Ag<sub>2</sub>NiNpO<sub>6</sub> (R-3, rhombohedral) | r2SCAN+U | formation energy per atom -1.49 eV atom⁻¹
In<sub>3</sub>Ga<sub>4</sub>As<sub>7</sub> (R3m, rhombohedral) | PET-OMat-S+D3(BJ) (machine-learned potential) | softest optical mode frequency at q = 0 (negative if unstable) 25.46 1/cm | average κ<sub>L</sub> at 300 K 11.61 W/(m K) | κ<sub>L</sub> (⊥ c, 300 K) 12.56 W/(m K) | c-axis phonon thermal conductivity κ<sub>ph</sub> at T = 300 K 9.703 W/(m K) | κ<sub>l</sub>,avg (300 K, no isotope scattering) 11.68 W/(m K)
CaIrP (I4<sub>1</sub>md, tetragonal) | r2SCAN meta-GGA | distance between the nearest iridium and phosphorus atoms 2.28 Å | distance between the nearest calcium and iridium atoms 3.00 Å
Cu3Au-type LiAu<sub>3</sub> | r2SCAN meta-GGA | average QTAIM charge of Li 0.88 e | average QTAIM charge of Au -0.29 e
V<sub>4</sub>GaC<sub>2</sub>Sb (P-6m2, hexagonal) | r2SCAN meta-GGA | mean Bader atomic volume of vanadium 9.5 Å3 | mean Bader atomic volume of gallium 19.1 Å3 | mean Bader atomic volume of carbon 11.3 Å3 | mean Bader atomic volume of antimony 22.2 Å3
K3LaO3 (Imma) | HSE06 hybrid DFT | calculated E<sub>g</sub> 2.48 eV
Sr3Pr4O9 (P-3m1), elements: metals | r2SCAN meta-GGA | lowest antisite pair formation energy 0.51 eV
HoRuB4 (Pbam) | r2SCAN meta-GGA | Ho 5d partial density of states at the Fermi level per eV per Ho atom 0.11 | Ru 4d partial density of states at the Fermi level per eV per Ru atom 0.38 | B 2p partial density of states at the Fermi level per eV per B atom 0.071
Mg<sub>3</sub>GeTe<sub>4</sub> (I-42m, tetragonal) | r2SCAN+rVV10 | elastic stiffness constant C<sub>11</sub> 43.5 GPa | elastic stiffness constant C<sub>12</sub> 33.2 GPa | elastic stiffness constant C<sub>13</sub> 33.2 GPa | elastic stiffness constant C<sub>33</sub> 44.3 GPa | elastic stiffness constant C<sub>44</sub> -0.5 GPa | elastic stiffness constant C<sub>66</sub> 6.4 GPa
AgCNS (Pnnm, orthorhombic), biaxial ε<sub>∥</sub> = +1.5%, (001) plane | HSE06 hybrid DFT | calculated minimum direct band gap 3.381 eV | ΔE vs. the undeformed cell 0.524 meV per atom | mean biaxial stress (tension positive) 0.233 GPa
MnP-type WP(101) slab | RPBE | E<sub>ad</sub> of H using RPBE -0.78 eV
ScNb<sub>2</sub>B<sub>4</sub>(010) slab (Immm, orthorhombic), 8.4 Å thick film | vdW-DF3-opt2 | average DOS within approximately ±0.2 eV of the Fermi level 0.661 states/eV per atom
LaCuO<sub>2</sub> (P6<sub>3</sub>/mmc, hexagonal) | r2SCAN meta-GGA | position of the strongest infrared absorption band 282 1/cm | I<sub>IR</sub> of the strongest band 1242 km/mol | IR intensity summed over all modes 2174 km/mol | ω<sub>LO</sub>,max 700 1/cm
FePt3 (P63/mmc), neutral Pt vacancy, 24-atom cell | HISS | average DOS within approximately ±0.4 eV of the Fermi level 0.334 states/eV per atom | spin polarization near the Fermi level -18.44 % | largest local magnetic moment (spin contribution) 3.893 Bohr magnetons
Zn2GaTaN4 (Pmn21) | r2SCAN meta-GGA | 3d orbital population per Zn atom (occupied states) 10 | centre of gravity of the occupied Zn 3d states with respect to the top of the valence band -5.16 eV | 4s orbital population per Ga atom (occupied states) 0.8 | centre of gravity of the occupied Ga 4s states with respect to the top of the valence band -8.33 eV | 4p orbital population per Ga atom (occupied states) 1.0 | centre of gravity of the occupied Ga 4p states with respect to the top of the valence band -3.58 eV
CuMn14S14At (I-4) | r2SCAN+U | bulk elastic modulus 58 GPa